bilayer PtSe₂ was studied in r2SCAN+rVV10, where its normal stiffness equals 40.0 GPa/nm, its interlayer shear force constant per unit area equals 36.0 GPa/nm and its vertical separation Δz from the lower layer's top atom to the upper layer's bottom atom equals 2.796 Å.

bilayer HfSeS was studied in r2SCAN+rVV10, where its normal stiffness equals 58.1 GPa/nm, its interlayer shear force constant per unit area equals 16.3 GPa/nm and its vertical separation Δz from the lower layer's top atom to the upper layer's bottom atom equals 3.08 Å.

bilayer CoNiTe₄ was studied in r2SCAN+rVV10, where its normal stiffness equals 92.9 GPa/nm, its interlayer shear force constant per unit area equals 16.8 GPa/nm and its vertical separation Δz from the lower layer's top atom to the upper layer's bottom atom equals 2.85 Å.

bilayer NbS₂ was studied in r2SCAN+rVV10, where its normal stiffness equals 76.7 GPa/nm, its interlayer shear force constant per unit area equals 24.5 GPa/nm and its vertical separation Δz from the lower layer's top atom to the upper layer's bottom atom equals 2.921 Å.